## olivine-type MgAl2S4, antisite S on the Al sublattice, Wyckoff site 4c, atomic coordinates 0.41, 0.25, 0.91
r2SCAN with HSE06 band edges results
trap level E_t − E_v (+3/+2): 0.17 eV
trap depth E_c − E_t (+3/+2): 3.89 eV
trap level E_t − E_v (+2/+1): 0.28 eV
trap depth E_c − E_t (+2/+1): 3.79 eV
acceptor ionization energy (0/−1): 2.07 eV
trap depth E_c − E_t (0/−1): 1.99 eV

## Si2N2O in Cmc21, N vacancy
HSE results
remark: v_N can rearrange into a lower defect; at or just beyond a band edge in HSE06
trap level E_t − E_v (−2/−3): 6.73 eV
trap depth E_c − E_t (−2/−3): -0.12 eV

## wurtzite-derived Mg2SbN3, antisite Sb on the Mg sublattice
DD-RSH-CAM results
remark: further charges may be stable
trap level E_t − E_v (+3/+1): 2.03 eV
trap depth E_c − E_t (+3/+1): 1.30 eV
trap level E_t − E_v (+1/0): 3.28 eV
donor ionization energy (+1/0): 0.04 eV

## Si2(CN2)N2 in Aea2, Si vacancy
HSE results
trap level E_t − E_v (−2/−4): 3.95 eV
trap depth E_c − E_t (−2/−4): 1.84 eV